V2Fe [P-3m1] (at 5 GPa) was studied in r2SCAN, where its lowest Γ-point phonon frequency excluding acoustic modes (imaginary reported as negative) equals 256.3 1/cm.
SrRh$_3$Al$_2$ intermetallic [P6/mmm, #191] was studied in r2SCAN, where its minimum Rh–Al interatomic distance equals 2.49 Å and its minimum Sr–Al interatomic distance equals 3.31 Å.
La$_2$YAg$_2$Al$_7$ intermetallic [R-3m, #166] was studied in r2SCAN, where its average interband ε₂ between 800 and 2500 nm equals 38.
BaNiZnCl$_6$ (barium nickel zinc chloride) [P312, #149] was studied in r2SCAN, where its average volume per atom equals 26 Å^3/atom.
GdCuO$_2$ (gadolinium copper oxide) [P6$_3$/mmc, #194] was studied in r2SCAN, where its phonon cutoff frequency equals 726 1/cm, its phonon band centre equals 283 1/cm, its Θ$_D$ from the first moment of the phonon DOS equals 544 K, its largest phonon DOS gap equals 137 1/cm, its zero-point energy equals 52.7 meV per atom and its specific heat c$_v$ at 298 K equals 0.326 J g⁻¹ K⁻¹.
Mn as a dilute alloying solute in WRu$_7$ intermetallic [P-6m2, #187] was studied in r2SCAN (remark: it replaces Ru), where its enthalpy of solution at saturation equals 0.41 eV, its solute relaxation volume equals -0.2 Å³ per solute atom and its solute magnetic moment equals 3.2 μ_B.
Within HSE06, MoPt intermetallic [Pmma, #51] (ε_[100] = -0.5%, uniaxial) is found to have an average volume per atom of 15 Å^3/atom.
Within r²SCAN+rVV10, (NH4)3Zr2(SO4)F9·2H2O [C2/m] is found to have a hull distance of 0.0 meV per atom, an atomisation energy per atom of 4.31 eV atom⁻¹ and a D$_{calc}$ of 2.79 g/cm^3.
Ti$_2$GeO [R3m, #160] was studied in r2SCAN, where its density of electronic states g(E) within roughly 0.2 eV on either side of the Fermi level equals 0.570 states/eV per atom and its average Fermi velocity equals 2.806 10⁵ m/s.
Within r2SCAN, the (10-11) surface of ZrMn6Sn6 [P6/mmm] (ending in 2 Sn over 3 Mn) is found to have a scalar surface stress ½ Tr f (positive if tensile) of 1.2 N/m.
SrNiF5 [C2/c] was studied in r²SCAN+U, where its average volume per atom equals 15 Å^3/atom.
ScHfW4 [F-43m] was studied in r2SCAN, where its absorptive part of the interband relative permittivity at 0.5 eV equals 51, its absorptive part of the interband relative permittivity at 0.75 eV equals 66, its absorptive part of the interband relative permittivity at 1 eV equals 45, its absorptive part of the interband relative permittivity at 1.25 eV equals 32, its absorptive part of the interband relative permittivity at 1.5 eV equals 26 and its absorptive part of the interband relative permittivity at 2 eV equals 31.
A (1 0 0)-oriented surface of Ba$_3$Hf$_2$O$_7$ (barium hafnium oxide) [I4/mmm, #139] (outermost layer Ba$_3$Hf$_2$O$_7$, subsurface Ba$_3$Hf$_2$O$_7$, from the bulk band edges) was studied in HSE06, where its E$_{vac}$ − E$_{VBM}$ equals 5.2 eV.
Within r2SCAN, V$_3$NiPt$_4$ intermetallic [Pmmm, #47] is found to have an elastic stiffness C44 of 135 GPa, an elastic stiffness C55 of 175 GPa and an elastic stiffness C66 of 143 GPa.
Cu$_5$O$_4$F [P1, #1] was studied in HSE06, where its theoretical minimum direct band gap equals 1.82 eV and its D$_{calc}$ equals 5.96 g/cm^3.
Within r²SCAN + SOC, CB electrons in elpasolite InNaCs$_2$F$_6$ is found to have a Seebeck coefficient at 300 K and a carrier concentration of 1e+18 cm⁻³ of -421 μV/K, a Seebeck coefficient at 300 K and a carrier concentration of 1e+19 cm⁻³ of -229 μV/K and a Seebeck coefficient at 300 K and a carrier concentration of 1e+20 cm⁻³ of -78 μV/K.